Calculations on KN3 [P4/mmm] with DFT (LDA) yield a unit cell volume (Z = 1) of 62.28 Å³ and a volume per atom of 15.57 Å³.

With rev-vdW-DF2, we obtain for tetragonal Bi2ILiSr [P4/nmm, #129] a unit-cell volume (Z = 2) of 307.7 Å³ and a volume per atom of 30.77 Å³.

Calculations on Ga2Al3Sb5 [C2] with DFT-PBEsol yield a unit cell volume of 580.7 Å³ and a number of formula units Z of 2.

With r2SCAN+rVV10, we obtain for monoclinic C2H8CoMoN2O4 [P21/c, #14] a conventional cell volume of 658.1 Å³ and a number of atoms in the cell of 72.

With PET-OMat-S+D3(BJ) (machine-learned potential), we obtain for monoclinic C8H18N2O4 [C2/m, #12] a conventional cell volume of 517.7 Å³ and a number of formula units Z of 2.

With rev-vdW-DF2, we obtain for trigonal Se3TeTi2 [P3m1, #156] a unit cell volume of 139.8 Å³, a number of formula units Z of 1 and a volume per atom of 23.31 Å³.

Calculations on orthorhombic Cd2PbTe3 [Imm2, #44] with DFT-PBEsol yield a unit cell volume (Z = 2) of 452.1 Å³ and a volume per atom of 37.67 Å³.

With DFT-PBEsol, we obtain for hafnon (hafnium silicate) a conventional cell volume (Z = 4) of 258.5 Å³.